First-principles data

We ran r2SCAN+rVV10 on CsTlMgBr6 in P312, #149 and found that its band centre from the valence band top (filled shells, Br 4p) is -1.07 eV.